Simulation summary

Within r²SCAN, tetragonal HfNbFe<sub>2</sub> in P4/mmm, #123 is found to have a real part of the dielectric function at 633 nm of 5.4 and an absorptive part ε<sub>2</sub> of the complex permittivity for 633 nm light of 28.
tetragonal Hf<sub>2</sub>SiP<sub>3</sub> in P-4m2, #115 was studied in r²SCAN, where its real part of the dielectric function at 633 nm equals 11 and its absorptive part ε<sub>2</sub> of the complex permittivity for 633 nm light equals 15.
Within r²SCAN, tetragonal VW<sub>2</sub>Al in P4<sub>2</sub>/mmc, #131 is found to have a real part of the dielectric function at 633 nm of 5.0 and an absorptive part ε<sub>2</sub> of the complex permittivity for 633 nm light of 28.
rhombohedral SrCaMg<sub>2</sub>In<sub>4</sub> in R-3m, #166 was studied in r²SCAN, where its real part of the dielectric function at 633 nm equals -5.0 and its absorptive part ε<sub>2</sub> of the complex permittivity for 633 nm light equals 25.
Within r²SCAN+rVV10, rhombohedral La<sub>8</sub>PSe<sub>4</sub>S<sub>3</sub> in R-3m, #166 is found to have a real part of the dielectric function at 633 nm of -1.1 and an absorptive part ε<sub>2</sub> of the complex permittivity for 633 nm light of 1.9.
monoclinic Ba<sub>2</sub>AgAuZn in P2<sub>1</sub>/m, #11 was studied in r²SCAN, where its real part of the dielectric function at 633 nm equals -7.1 and its absorptive part ε<sub>2</sub> of the complex permittivity for 633 nm light equals 10.
Within r²SCAN, tetragonal SrMg<sub>2</sub>ZnGe in I4mm, #107 is found to have a real part of the dielectric function at 633 nm of -2.4 and an absorptive part ε<sub>2</sub> of the complex permittivity for 633 nm light of 29.
BiInSr₂As in #11 was studied in r²SCAN+rVV10, where its real part of the dielectric function at 633 nm equals 3.0 and its absorptive part ε<sub>2</sub> of the complex permittivity for 633 nm light equals 7.6.
tetragonal Ru<sub>4</sub>ZnSi<sub>3</sub> in P4/mmm, #123 was studied in r²SCAN, where its real part of the dielectric function at 633 nm equals 6.2 and its absorptive part ε<sub>2</sub> of the complex permittivity for 633 nm light equals 6.1.
Within r²SCAN, Sc2MgPt4Zn in R-3m is found to have a real part of the dielectric function at 633 nm of -10 and an absorptive part ε<sub>2</sub> of the complex permittivity for 633 nm light of 5.2.
W3Ru3Pt2 in Pmmm was studied in r²SCAN, where its real part of the dielectric function at 633 nm equals -4.3 and its absorptive part ε<sub>2</sub> of the complex permittivity for 633 nm light equals 40.
Within r²SCAN, orthorhombic Pd<sub>2</sub>CuSn in Pmma, #51 is found to have a real part of the dielectric function at 633 nm of -9.6 and an absorptive part ε<sub>2</sub> of the complex permittivity for 633 nm light of 21.
LaPd2Sn in Pnma was studied in r²SCAN, where its real part of the dielectric function at 633 nm equals -0.88 and its absorptive part ε<sub>2</sub> of the complex permittivity for 633 nm light equals 21.
rhombohedral Ni<sub>4</sub>Zn<sub>3</sub>In in R-3m, #166 was studied in r²SCAN, where its real part of the dielectric function at 633 nm equals -6.2 and its absorptive part ε<sub>2</sub> of the complex permittivity for 633 nm light equals 12.
Within r²SCAN, tetragonal Ni<sub>3</sub>CuBe<sub>2</sub> in P4/mmm, #123 is found to have a real part of the dielectric function at 633 nm of -10 and an absorptive part ε<sub>2</sub> of the complex permittivity for 633 nm light of 20.
monoclinic BaPtSi<sub>4</sub> in C2/m, #12 was studied in r²SCAN, where its real part of the dielectric function at 633 nm equals 6.4 and its absorptive part ε<sub>2</sub> of the complex permittivity for 633 nm light equals 23.
Pd6ScO8 in Fm-3m was studied in r²SCAN, where its real part of the dielectric function at 633 nm equals 13 and its absorptive part ε<sub>2</sub> of the complex permittivity for 633 nm light equals 4.1.
Within r²SCAN, tetragonal CoRhAl<sub>2</sub> in P4/mmm, #123 is found to have a real part of the dielectric function at 633 nm of 1.5 and an absorptive part ε<sub>2</sub> of the complex permittivity for 633 nm light of 18.
hexagonal Cr<sub>2</sub>IrC in P6<sub>3</sub>/mmc, #194 was studied in r²SCAN, where its real part of the dielectric function at 633 nm equals -2.4 and its absorptive part ε<sub>2</sub> of the complex permittivity for 633 nm light equals 37.
Within r²SCAN, RhPd3Si2 in Pmc21 is found to have a real part of the dielectric function at 633 nm of 2.9 and an absorptive part ε<sub>2</sub> of the complex permittivity for 633 nm light of 19.
orthorhombic YRhZn in Cmcm, #63 was studied in r²SCAN, where its real part of the dielectric function at 633 nm equals 0.78 and its absorptive part ε<sub>2</sub> of the complex permittivity for 633 nm light equals 15.
Within r²SCAN, tetragonal Mg<sub>3</sub>Ga in I4/mmm, #139 is found to have a real part of the dielectric function at 633 nm of -36 and an absorptive part ε<sub>2</sub> of the complex permittivity for 633 nm light of 20.
Within r²SCAN, trigonal LaAlSi<sub>2</sub> in P-3m1, #164 is found to have a real part of the dielectric function at 633 nm of 2.1 and an absorptive part ε<sub>2</sub> of the complex permittivity for 633 nm light of 17.
Within r²SCAN, monoclinic ZrZn<sub>11</sub>Ga in C2/m, #12 is found to have a real part of the dielectric function at 633 nm of 11 and an absorptive part ε<sub>2</sub> of the complex permittivity for 633 nm light of 35.
Within r²SCAN, orthorhombic Tb<sub>2</sub>Tl in Pmmn, #59 is found to have a real part of the dielectric function at 633 nm of 0.56 and an absorptive part ε<sub>2</sub> of the complex permittivity for 633 nm light of 17.
Within r²SCAN, hexagonal Zr<sub>4</sub>C<sub>2</sub>BiP in P-6m2, #187 is found to have a real part of the dielectric function at 633 nm of -0.72 and an absorptive part ε<sub>2</sub> of the complex permittivity for 633 nm light of 17.
Within r²SCAN, rhombohedral Li<sub>2</sub>PtP in R3m, #160 is found to have a real part of the dielectric function at 633 nm of -4.7 and an absorptive part ε<sub>2</sub> of the complex permittivity for 633 nm light of 6.0.
orthorhombic YPt<sub>2</sub>Si<sub>2</sub> in Fmmm, #69 was studied in r²SCAN, where its real part of the dielectric function at 633 nm equals -0.67 and its absorptive part ε<sub>2</sub> of the complex permittivity for 633 nm light equals 15.
Ga6Al in P4/nbm was studied in r²SCAN, where its real part of the dielectric function at 633 nm equals -48 and its absorptive part ε<sub>2</sub> of the complex permittivity for 633 nm light equals 36.
Within r²SCAN, Mg5InAl2 in I4/mcm is found to have a real part of the dielectric function at 633 nm of -30 and an absorptive part ε<sub>2</sub> of the complex permittivity for 633 nm light of 20.
monoclinic Ca<sub>5</sub>Ge<sub>5</sub>Si<sub>2</sub> in C2/m, #12 was studied in r²SCAN, where its real part of the dielectric function at 633 nm equals 6.1 and its absorptive part ε<sub>2</sub> of the complex permittivity for 633 nm light equals 19.
Within r²SCAN, tetragonal HfTiPt<sub>6</sub> in P4/mmm, #123 is found to have a real part of the dielectric function at 633 nm of 24 and an absorptive part ε<sub>2</sub> of the complex permittivity for 633 nm light of 38.